DFT results

At the r2SCAN level, Ti$_3$NiC [Cmcm] shows an energy above the ground-state hull of 18 meV per atom, a cohesive energy of 5.87 eV per atom, a density of states at the Fermi level of 0.66 per eV per atom, an unrenormalised electronic heat capacity coefficient of 7.85 mJ/(mol K²) and a density ρ of 5.41 g/cm³.